Calculated properties

TM predicts that Ti₂FeIr₂PdZn₂ (P-4m2) (remark: doubtful: the cell isn't fully relaxed) has a cell volume of 108.9 Å³ and a number of atoms in the cell of 8.
r2SCAN gives TaWC2 (R-3m) a conventional cell volume (hexagonal axes, Z = 3) of 128.6 Å³.
r2SCAN gives Pb2Ir2O7 (Fd-3m) a conventional cell volume of 1084 Å³ and a number of atoms in the cell of 88.
HSEsol gives Cu₂SiS₃ (Imm2) a conventional cell volume of 206.5 Å³ and a number of formula units Z of 2.
r2SCAN+rVV10 gives YIr₂Sn (I4/mmm) a cell volume of 143.7 Å³ and a number of formula units Z of 2.
HSE06 predicts that Ti₂V₃Ni (R-3m) has a unit cell volume (hexagonal axes, 18 atoms) of 250.0 Å³.
MACE-MPA-0 (machine-learned potential) predicts that KTl₂Bi₃S₆ (C2/m) has a cell volume (Z = 2) of 671.3 Å³ and a volume per atom of 27.97 Å³.
RPBE gives Ce₁₅B₈N₂₅ (R-3c) a conventional cell volume (hexagonal axes) of 3715 Å³ and a number of atoms in the cell of 288.
r2SCAN gives LiZnF3 (Pm-3m) a conventional cell volume of 62.57 Å³, a number of formula units Z of 1 and a volume per atom of 12.51 Å³.
PET-OMat-S (machine-learned potential) gives In₃Ga₃Al₄P₆As₄ (Cm) a unit-cell volume of 941.0 Å³ and a number of formula units Z of 2.
PBEsol predicts that CoPd (P-6m2) has a unit cell volume (Z = 1) of 25.56 Å³.
PBEsol predicts that PdNiGe2 (Pmc21) has a unit cell volume (Z = 2) of 115.7 Å³.
PBEsol predicts that Li8Te3O (Pm-3m) has a volume of the conventional unit cell of 217.5 Å³ and a number of formula units Z of 1.
PBEsol gives inverse perovskite LiBaH₃ a cell volume of 61.48 Å³ and a number of atoms in the cell of 5.
r2SCAN+rVV10 gives Cs₂TlSb₃As₄ (P2₁2₁2₁) a unit cell volume of 1491 Å³ and a number of formula units Z of 4.
PBEsol gives CaScSeS (R3m) a conventional cell volume (hexagonal axes, Z = 3) of 246.9 Å³.
HSE06+D3 predicts that YHBr₂ (P6₃/mmc) has a volume of the unit cell (8 atoms) of 169.1 Å³.
r2SCAN predicts that PtPb (P6₃/mmc) has a unit-cell volume of 89.28 Å³, a number of formula units Z of 2 and a volume per atom of 22.32 Å³.
PBEsol predicts that KNa₂YBr₅Cl (P1) has a cell volume V (Z = 1) of 316.5 Å³.
MACE-MPA-0 (machine-learned potential) gives YSc₃Ru₆Ni₂ (R3m) a cell volume V (hexagonal axes) of 587.6 Å³, a number of formula units Z of 3 and a volume per atom of 16.32 Å³.
r2SCAN+rVV10 gives CTe₂ (Pa-3) a cell volume of 423.2 Å³ and a number of atoms in the cell of 12.
PBEsol predicts that Li₄Cd₂SnGeS₈ (Pm) has a cell volume V of 345.9 Å³, a number of formula units Z of 1 and a volume per atom of 21.62 Å³.
SevenNet-0+D3(BJ) (machine-learned potential) predicts that CdZn4Se5 (I-4m2) has a unit-cell volume of 476.9 Å³ and a number of formula units Z of 2.
SCAN predicts that Y₂ScInN₄ (P4mm) has a unit cell volume of 107.3 Å³, a number of formula units Z of 1 and a volume per atom of 13.41 Å³.